| crystal | symmetry | theory | result |
|---|---|---|---|
| nickel palladium sulfide Ni5PdS8 | F-43m, cubic | DFT-r2SCAN | unit cell volume 866.3 Å³; number of atoms in the cell 56 |
| sodium calcium nickel arsenide NaCaNi4As4 | P4/mmm, tetragonal | r²SCAN+rVV10 | unit cell volume 160.1 Å³; number of formula units Z 1 |
| Sr3Sc2O5I2 | Cmmm, orthorhombic | r²SCAN+rVV10 | cell volume (24 atoms) 490.8 Å³ |
| sodium vanadium chloride NaVCl6 | R-3, rhombohedral | PET-OMAD-S (machine-learned potential) | unit cell volume (hexagonal axes) 607.7 Å³; number of formula units Z 3 |
| CrTi2O4 | Fd-3m | DFT-r2SCAN | conventional cell volume (56 atoms) 627.2 Å³; volume per atom 11.20 Å³ |
| intermetallic Y3AuGa12 | P4/mmm, tetragonal | DFT-r2SCAN | cell volume 301.8 Å³; number of atoms in the cell 16; volume per atom 18.86 Å³ |
| calcium copper phosphide CaCuP | P6_3/mmc, hexagonal | DFT-PBEsol | unit cell volume 107.1 Å³; number of atoms in the cell 6 |
| B11 ZrAg | P4/nmm, tetragonal | DFT-PBE | volume of the conventional unit cell (4 atoms) 81.16 Å³ |
| intermetallic ScHfAg4 | P4/mmm, tetragonal | DFT-r2SCAN | cell volume 110.7 Å³; number of atoms in the cell 6 |
| Heusler TbCu2In | - | DFT-PBEsol | volume of the conventional unit cell 279.8 Å³; number of formula units Z 4 |
| MgB2C2 | Cmce, orthorhombic | r²SCAN+rVV10 | unit cell volume (Z = 16) 756.8 Å³ |
| lanthanum nickel zinc carbide La8NiZn7C8 | Cm, monoclinic | DFT-r2SCAN | conventional cell volume (Z = 2) 958.6 Å³ |